Calculated properties

r2SCAN+rVV10 predicts that the (001) surface of C8H16FeN4Na2O4S2 [P21/c] (ending in 2 H (out of CH2) over C (out of CH2), H, H, HN, H, H, CO, C, S, HO, N, C, Na2Fe, C, N, HO, S, C, CO, H, H, HN, H, H, CH2, CH2 and H, from the bulk band edges) has an E_vac − E_VBM of 5.00 eV.
r2SCAN+rVV10 predicts that the (110) surface of BaSrAuAs [F-43m] (ending in BaSrAuAs over BaSrAuAs, from the bulk band edges) has an E_vac − E_VBM of 3.21 eV.
HSE gives the (112) surface of Ag2HgSiTe4 [I-42m] (ending in Te over Ag2HgSi, from the bulk band edges) an E_vac − E_VBM of 6.03 eV.
HSE predicts that the RbNbCl6(11-20) surface [R-3] (9.4 Å thick layer) has an E_vac − E_VBM of 8.43 eV.
r²SCAN predicts that the Ga3O4(20-1) surface [C2/m] has an E_vac − E_VBM of 7.90 eV.
r2SCAN+U predicts that the MnTi2O4(101) surface [I4_1/a] (terminated by half a plane of Ti, with Mn beneath, from the bulk band edges) has an E_vac − E_VBM of 3.89 eV.
r²SCAN predicts that the Y3CuSiS7(11-20) surface [P6_3] (terminated by Y (out of YS), with Y, S (out of YS) and S beneath, from the bulk band edges) has an E_vac − E_VBM of 4.27 eV.
r2SCAN+rVV10 predicts that the Tm2(C2O4)3·6H2O(1-10) surface [P-1] (terminated by 3 H, with OH2 (out of O3H2), H, 2 O, 2 O (out of O3H2) and C beneath, from the bulk band edges) (remark: 4f levels left out) has an E_vac − E_VBM of 6.25 eV.
HSE predicts that the Ba2NiF6(103) surface [I4/mmm] (terminated by half a plane of F, with F and F beneath, from the bulk band edges) has an E_vac − E_VBM of 8.14 eV.
GGA-PBEsol gives a neutral oxygen vacancy in a sheet of ScOBr (supercell of 24 atoms) an E_vac − E_VBM of 5.17 eV.
HSE predicts that the BaSe2(10-1) surface [C2/c] (Se-terminated, with Ba beneath, from the bulk band edges) has an E_vac − E_VBM of 5.34 eV.
r²SCAN predicts that the (0001) surface of B6As [R-3m] (ending in 3 B over As, from the bulk band edges) has an E_vac − E_VBM of 6.60 eV.
r2SCAN+U+rVV10 predicts that the Ti(OH)4(100) surface [Fdd2] has an E_vac − E_VBM of 7.43 eV.
r2SCAN+rVV10 gives the GeBr2F10(011) surface [P2_1/c] (terminated by F (out of 3 F), with F, Br, F, F, 2 F (out of 3 F) and BrF beneath, from the bulk band edges) an E_vac − E_VBM of 8.65 eV.
HSE predicts that the perovskite BiRhO3(010) surface (terminated by half a plane of BiO, with O beneath, from the bulk band edges) has an E_vac − E_VBM of 4.82 eV.
HSE predicts that the (10-1) surface of C22H34Co2N2O20 [P-1] (ending in CoO2 over H, from the bulk band edges) has an E_vac − E_VBM of 6.74 eV.